Computed values

## IrRh2Zn [I-4m2]
HSE06 results
unit-cell volume (Z = 2): 108.8 Å³

## CrCoNi3B5 [Amm2]
r²SCAN results
cell volume (40 atoms): 317.2 Å³
volume per atom: 7.930 Å³

## monoclinic MgHg2S2Se [C2, no. 5]
r²SCAN+rVV10 results
volume of the conventional unit cell: 282.4 Å³
number of atoms in the cell: 12

## orthorhombic Co2V2O7 [Fdd2, no. 43]
r²SCAN+U results
unit cell volume (88 atoms): 1138 Å³

## tetragonal Be2TeS [P-4m2, no. 115]
AM05 results
unit-cell volume: 71.33 Å³
number of formula units Z: 1

## rhombohedral AgPtO3 [R-3, no. 148]
r²SCAN results
unit cell volume (hexagonal axes): 379.2 Å³
number of formula units Z: 6

## monoclinic BaRu2O8 [C2/m, no. 12]
PBEsol results
unit-cell volume: 356.0 Å³
number of formula units Z: 2

## orthorhombic Cd2SnGeBi4 [Ama2, no. 40]
r²SCAN results
unit cell volume: 1178 Å³
number of formula units Z: 4

## orthorhombic TaP2 [Immm, no. 71]
r²SCAN+rVV10 results
unit cell volume: 192.4 Å³
number of atoms in the cell: 12

## trigonal Ta3MoGa2C2 [P3m1, no. 156]
r²SCAN+SOC results
unit-cell volume: 111.6 Å³
number of atoms in the cell: 8

## IrCo2AgAl4 [R-3m]
r²SCAN results
remark: doubtful: the cells may be in different spin or electronic states, so their differences needn't come from the stated change
cell volume (hexagonal axes): 312.7 Å³
number of atoms in the cell: 24

## trigonal Cr4Zn2CAs [P-3m1, no. 164]
r²SCAN results
remark: doubtful
cell volume V: 108.0 Å³
number of atoms in the cell: 8